DFT results

With DFT (PBEsol), we obtain for HfNi4As2 (P42/mnm) (compare: elements) a PBEsol equilibrium volume of 12.85 A^3/atom, an energy of formation ΔE_f (GGA-PBEsol) of -0.553 eV atom⁻¹ and a maximum local magnetic moment (PBEsol) of 0.00 Bohr magnetons.